First-principles data

SrCu2Al2 (P4/nmm) was studied in r2SCAN, where its copper 3d occupation number per atom equals 9.7, its occupied Cu 3d band center relative to the Fermi level equals -3.33 eV, its aluminum 3p occupation number per atom equals 2.6 and its occupied Al 3p band center relative to the Fermi level equals -2.35 eV.

Within r2SCAN, CNSb2Zr4 (P-3m1) is found to have a Fermi-level DOS including spin-orbit effects of 0.45 per eV per atom.

Mo2O4Zn (P1) was studied in r²SCAN+U, where its n-type DOS effective mass equals 0.47 m_0, its effective density of states at the conduction band edge at 300 K equals 8.1e+18 per cm³, its energy distance to the next-lowest conduction band with the same spin orientation equals 0.45 eV, its hole effective mass equals 22 m_0, its valence-band density-of-states effective mass equals 12 m_0 and its valence-band effective DOS at 300 K equals 1e+21 per cm³.

Within r²SCAN and r²SCAN+rVV10, In2Se2Te2Zn (P1) (remark: signs depend on the cell's orientation) is found to have a linear EO (Pockels) coefficient r63 of -5.15 pm/V, a linear EO (Pockels) coefficient r52 of -4.58 pm/V, a linear EO (Pockels) coefficient r41 of -4.47 pm/V, a linear EO (Pockels) coefficient r43 of -1.10 pm/V, a linear EO (Pockels) coefficient r32 of -0.95 pm/V and a linear EO (Pockels) coefficient r42 of 0.67 pm/V.

Within PBEsol+DMFT, Ti2NiZn5 (I4/mmm) (-1% biaxial strain in the (110) plane) is found to have a largest screened d-shell local moment in the paramagnetic phase of 0.418 μB, a maximum instantaneous local moment of a d shell of 1.759 μB and an effective mass enhancement of 1.386.

Fe2Co3MnNi2 (Cmmm) was studied in PBEsol (remark: not the ground state), where its density equals 9.133 g/cc, its average nearest-neighbour interatomic distance equals 2.447 Å, its a-axis length equals 6.969 Å, its cell length b equals 6.981 Å, its unit-cell parameter c equals 3.444 Å and its ⟨d⟩ from the Mn site to its 12 NNs equals 2.459 Å.

The (001) surface of MnGeO3 (C2/c) (10.3 Å film) was studied in LDA (remark: not the ground state), where its computed band gap E_g equals 0.3 eV.

TiAl(101) in contact with V-terminated V3Si(111) was studied in r²SCAN+rVV10, where its interface separation energy equals 3.55 J/m2, its W_ad (capped at 2γ_metal) equals 3.55 J/m2, its contact angle θ equals 43 deg and its metal–substrate distance equals 1.84 Å.

Within r2SCAN, CoGa3Ge2La3 (P-62m) is found to have a principal component of the electric field gradient at the lanthanum site of 5.67 ×10²¹ V/m², an EFG asymmetry parameter η at the La site of 0.79, a size of the La NMR quadrupolar coupling C_Q of 28.2 MHz, a max. NQR freq. (La) of 5.64 MHz, a principal component of the electric field gradient at the cobalt site of 4.83 ×10²¹ V/m² and an EFG asymmetry parameter η at the Co site of 0.00.

Within r2SCAN, CuLaPdZn (R3m) (biaxially strained by -3.6% in the (11-20) plane) is found to have a lowest zone-centre optic mode frequency (negative when imaginary) of 79.51 1/cm.

O6SrW2 (Pnma) was studied in r²SCANh, where its mean atomic volume equals 13 Å³/atom.

Within r2SCAN, Al4LaSc3 (Pmma) is found to have a partial DOS of La 5d states at E_F per eV and La atom of 0.89, a partial DOS of La 4f states at E_F per eV and La atom of 0.086, a partial DOS of Sc 3d states at E_F per eV and Sc atom of 0.80 and a partial DOS of Al 3p states at E_F per eV and Al atom of 0.19.

C4H16B2N2 (P-1) was studied in r²SCAN+rVV10, where its computed band gap E_g equals 5.8 eV.

Within r2SCAN, Mg3NiRh2Sn3 (P-62m) is found to have a σ_abs/V for a small spherical nanoparticle in water at λ = 400–700 nm of 19 μm²/μm³ and a σ_abs/V for a small spherical nanoparticle in water at λ = 700–1350 nm of 4.4 μm²/μm³.

Within r2SCAN, Ba3In3Zn2 (C2/m) is found to have a Zn–Zn nearest-neighbor distance of 2.63 Å, a minimum Zn–In interatomic distance of 2.75 Å, a minimum Ba–Zn interatomic distance of 3.40 Å and a minimum Ba–In interatomic distance of 3.61 Å.

Within PBEsol, Se16V11 (P-1) (remark: the magnetic order is undecided) is found to have a net spin moment of 0.1 μB per atom.

Within PET-OMat-S (machine-learned potential), LaO4W (I4_1/a) (remark: without LO-TO splitting) is found to have a highest Γ-point phonon frequency of 747 1/cm.

Within r²SCAN+rVV10 with HSE06 band edges, a Sb_Sn center in Li2Se3Sn (Cc) is found to have a zero-phonon line for electron capture in charge state +1 of 1.14 eV, a Franck–Condon relaxation energy on electron trapping by the +1 charge state of 0.50 eV, an average vibrational quantum for electron capture by a centre of charge +1 of 24 meV, a lower bound on the electron–phonon coupling strength (Huang–Rhys S) for electron capture at defect charge +1 of 20.6, a classical nonradiative multiphonon (NMP) barrier for electron capture in charge state +1 of 0.21 eV and a peak photon energy emitted if electron capture by the +1 charge state is radiative of 0.64 eV.

AlMo7 (P4/mmm) was studied in EAM (force field), where its K_0 equals 209 GPa.

As4CuIr3Sr2 (P-4m2) was studied in r2SCAN, where its resistivity–mean free path product along the worst axis equals 42.5 ×10⁻¹⁶ Ω m².

Within r2SCAN, AlNbN2 (P63/mmc) is found to have a formation energy per atom of -1.4 eV/atom.

Within r²SCAN+rVV10, As4Ba3Cu2 (C2/m) is found to have a formation energy per atom of -0.9 eV/atom.

Within PBEsol, GaHf4P (I422) is found to have a lowest zone-centre optic mode frequency (negative when imaginary) of 103.1 1/cm, a phonon-limited basal-plane resistivity at 300 K of 37.77 μΩ·cm, a phonon-limited resistivity along the c axis at 300 K of 16.89 μΩ·cm, a λ_ep of 0.273 and an electronic mean free path at T = 300 K of 7.874 nm.

Within MACE-MPA-0 (machine-learned potential), C3Ga2ScZr6 (C2/m) is found to have a lowest zone-centre optic mode frequency (negative when imaginary) of -36.60 1/cm.

the bcc W(110)/MgF2(100) interface was studied in r²SCAN+rVV10 (remark: this method failed a lab check: work of separation), where its work of separation per unit area equals 0.916 J/m2.

C9H15CoNO7P2 (Cc) was studied in r²SCAN+rVV10, where its Pugh ratio (K/G) equals 2.25, its longitudinal sound velocity equals 4.87 km s⁻¹, its shear wave velocity equals 2.57 km s⁻¹, its average sound speed v_avg equals 2.88 km s⁻¹, its characteristic Debye temperature Θ equals 413 K and its κ_L,min equals 1.3 W/(m K).

P4/nmm LaOBr(001) on P-3m1 TiS2(0001) was studied in r²SCAN+rVV10, where its work of separation per unit area equals 0.23 J/m2, its shortest interatomic distance across the interface equals 3.51 Å and its interface dipole equals -0.15 eV.

AlGa2LaPd4 (R-3m) was studied in r2SCAN, where its reflectance at 450 nm equals 42 %, its reflectance at 550 nm equals 57 %, its reflectance at 633 nm equals 69 % and its reflectance at 650 nm equals 71 %.

Within r2SCAN, RuPd2Pt9 (P4/mmm) is found to have a principal component of the electric field gradient at the ruthenium site of 1.13 ×10²¹ V/m², a size of the Ru NMR quadrupolar coupling C_Q of 12.5 MHz, a max. NQR freq. (Ru) of 3.74 MHz, a principal component of the electric field gradient at the palladium site of -0.66 ×10²¹ V/m² and an EFG asymmetry parameter η at the Pd site of 0.14.

Within r²SCAN+rVV10, I41md TaP(101) on Pm-3m RbCaF3(100) (remark: this method failed a lab check: work of separation) is found to have a work of separation per unit area of 0.81 J/m2.

Within r2SCAN, Ir2NbTa5 (P-4m2) is found to have a K_0 of 256 GPa.

Within r2SCAN, FeGa2Rh (P4/mmm) is found to have a net spin moment of 0.0 μB per atom.